Computed values

Compound, Space group, Method, Energy of cohesion [eV/atom]
tetragonal Tl6SI4, "P4/mnc, no. 128", r2SCAN, 2.55